DFT results

Compound	Symmetry	Functional	Result
KTbO2	R-3m, No. 166	r2SCANh	unit cell volume (hexagonal axes, 12 atoms) 193.9 Å³
Mg2Pt9Au	P4/mmm, No. 123	PET-OMat-S (machine-learned potential)	volume of the unit cell 188.4 Å³; number of atoms in the cell 12
Hg3SSe2	I-4m2	PET-OMat-S (machine-learned potential)	unit cell volume (12 atoms) 354.2 Å³; volume per atom 29.52 Å³
ordered Hf0.25Zr0.75O2	I-42m, No. 121	DFT-r2SCAN	unit cell volume (24 atoms) 270.0 Å³
PtTi4S8	C2/m, No. 12	DFT-r2SCAN	conventional cell volume 472.4 Å³; number of formula units Z 2
LuNbAl4	F-43m, No. 216	optB88-vdW	volume of the conventional unit cell 418.6 Å³; number of formula units Z 4
HfW2O8	P-3m1	optB88-vdW	unit cell volume (11 atoms) 176.8 Å³; volume per atom 16.07 Å³
SrAl2PbO6	P4/mmm, No. 123	DFT-PBEsol	unit cell volume (10 atoms) 107.3 Å³
SrCaMgAsP	Cmc2_1, No. 36	optB88-vdW	cell volume (Z = 4) 510.8 Å³
PdBrCl	P21/m	r2SCAN+rVV10	volume of the conventional unit cell (Z = 2) 148.6 Å³; volume per atom 24.76 Å³
InGaTiO5	P-1, No. 2	r2SCAN+U	volume of the conventional unit cell (16 atoms) 177.4 Å³
Pb3SnS4	R-3m, No. 166	DFT-PBEsol	unit cell volume (hexagonal axes, Z = 3) 604.2 Å³; volume per atom 25.18 Å³
HfTiTaN3	P3m1, No. 156	DFT-PBE	cell volume V (6 atoms) 64.25 Å³; volume per atom 10.71 Å³
HgZn2SeTe2	Imm2, No. 44	HISS	volume of the unit cell (12 atoms) 341.5 Å³
MgPb3Se2Te2	Cmm2, No. 35	PET-OMAD-S (machine-learned potential)	unit cell volume (Z = 2) 484.8 Å³
Y2CuZn	P4/mmm, No. 123	MACE-MPA-0 (machine-learned potential)	unit cell volume 88.55 Å³; number of atoms in the cell 4; volume per atom 22.14 Å³